Computed values

monoclinic HfIn$_2$S$_3$ (P2$_1$/m), p-type carriers
functional: r²SCAN + spin-orbit coupling
remark: The undoped crystal's own electrons and holes change the coefficient by 10 μV/K or more up to 10¹⁹ per cm³ at 300 K, up to 10²⁰ at 600 K and up to 10²⁰ at 900 K, and the second set's often at heavier doping and lower temperature too. Those values, of which some even have their sign reversed, hang on the gap, and on giving electrons and holes the same relaxation time. r2SCAN usually makes a gap too narrow. HSE06 gives these bands a gap of 0.11 eV
Seebeck coefficient S at T = 900 K and doping concentration 1e+18 cm⁻³: -33 μV K⁻¹
Seebeck coefficient S at T = 900 K and doping concentration 1e+19 cm⁻³: -22 μV K⁻¹
Seebeck coefficient S at T = 900 K and doping concentration 1e+20 cm⁻³: 62 μV K⁻¹
Seebeck coefficient S at T = 900 K and doping concentration 1e+21 cm⁻³: 35 μV K⁻¹

orthorhombic CuSSe$_2$SrY (Cmcm)
functional: r²SCAN + spin-orbit coupling
electrical conductivity per relaxation time σ/τ of the undoped material at 900 K: 0.0015 ×10¹⁸ per Ω m s

Mg2SiO4 (Cmc21), Ho on Mg's site, site 4a at 0 0.11 0
functional: r²SCAN with HSE06 band edges
300 K emission peak width (FWHM) for capture of a VBM hole by the -1 charge state: 0.87 eV

CeRhSi3 (I4mm), (100) surface, ending in CeRhSi3 over CeRhSi3
functional: DFT-r2SCAN
perpendicular relaxation of the outermost cerium atoms away from the slab's central plane: -0.13 angstrom
perpendicular relaxation of the outermost rhodium atoms away from the slab's central plane: -0.09 angstrom

cubic AlBa$_2$NbO$_6$ (Fm-3m)
functional: DFT-PBEsol
K$_0$: 173 GPa

cubic Cl$_6$KMoRb$_2$ (Fm-3m)
functional: DFT-HSE06
cell volume per atom: 31.5 Å³ per atom

hexagonal Nb$_4$O$_{11}$Sr (P6$_3$22), free carriers (electrons)
functional: HSE06 + spin-orbit coupling
maximum PF/τ at 300 K: 15 ×10¹⁰ W/(m K² s)
maximum PF/τ at 600 K: 25 ×10¹⁰ W/(m K² s)
maximum PF/τ at 900 K: 29 ×10¹⁰ W/(m K² s)

cubic Pb$_7$SnTe$_8$ (Fm-3m)
functional: DFT-r2SCAN
temperature derivative of the valence band maximum energy at 300 K without thermal expansion: -0.08 meV/K
zero-point renormalization of the valence band maximum at fixed lattice parameters: 7 meV
valence band edge shift at 300 K (fixed lattice): -15 meV

rhombohedral B$_3$CrO$_9$Sr$_3$ (R-3)
functional: r²SCAN+U
u$_{rms}$,∥c(O, 298 K): 0.079 angstrom
298 K rms displacement ⟨u_⊥c²⟩^(1/2) of oxygen atoms: 0.086 angstrom

monoclinic Al$_4$Pd$_2$Sc$_3$ (C2/m)
functional: DFT-r2SCAN
Sc 3d contribution to N(E$_F$) in states per eV per Sc atom: 0.69
Pd 4d contribution to N(E$_F$) in states per eV per Pd atom: 0.14
Al 3p contribution to N(E$_F$) in states per eV per Al atom: 0.27

tetragonal FMnO$_3$Sr$_2$(100) (P4/nmm), 5.7 Å thick
functional: PBEsol+DMFT
remark: not the ground state
maximum long-time d-shell magnetic moment in the paramagnetic phase: 3.891 μ_B
maximum instantaneous local moment of a d shell: 3.983 μ_B

Sc5Si3 on Si(111), with segregated Sr
functional: DFT-r2SCAN
interfacial energy: 0.63 J m⁻²